compound & symmetry & method & remark & net moment [μB/formula unit] \\
\hline
Ru2NiSr3O9 & P-3c1 & HSE & - & 0.00 \\
Ge2AsS2 & C2/m & r2SCAN+D4 & - & 0.00 \\
PtCo4Ir & P-3m1 & HSE & another spin order may be lower & 8.83 \\
Rb2MnSO4F3 & P2_1/c & r2SCAN+U+rVV10 & - & 0.00 \\
HfInYTe5 & P3 & r2SCAN+rVV10 & - & 0.00 \\
TiK2H5 & P4/mmm & mBEEF & - & 0.00 \\
MnSi2 (manganese disilicide) & P6_222 & HSE & - & 1.00 \\
Sc4Fe3Ga16 & P4/mmm & r²SCAN & - & 0.00 \\
V2TaMgO6 & P1 & r2SCAN+U & the magnetic order is undecided & 0.00 \\
HfVSe2Te2 & P-3m1 & DFT-LDA & another spin order may be lower & 1.17 \\
WAmFeNaO6 & P2_1 & r2SCAN+U & - & 2.0 \\
TlBa4Mo5O20 & I41/a & r2SCAN+U & - & 0.00 \\
SnCr2O6 & P4_2/mnm & r²SCAN & - & 4.00 \\
Zr2Cr2Mg2O9 & P-3c1 & PBE+U & - & 0.00 \\
AgF2 (argentic fluoride) & I-4m2 & r²SCAN & - & 0.00 \\
MnBiTe2I & C2/m & r2SCAN+rVV10 & - & 0.00 \\
Co4RhTa & F-43m & HSE & - & 7.68 \\
Ni2Fe & I4/mmm & GGA-PBE & - & 3.84 \\
MnMoO4 & Cc & r2SCAN+U & - & 0.00 \\
FeZrSi & Pnma & r²SCAN & - & 2.02 \\
Al5KO2N4 & I-4m2 & r2SCAN+rVV10 & - & 0.00 \\
IrAg2SrF8 & P2/m & GGA-PBEsol & another spin order may be lower & 0.94 \\
BeAcGe & P-6m2 & r²SCAN & - & 0.79 \\
Hf2NbMn3 & R-3m & SCAN & another spin order may be lower & 4.35 \\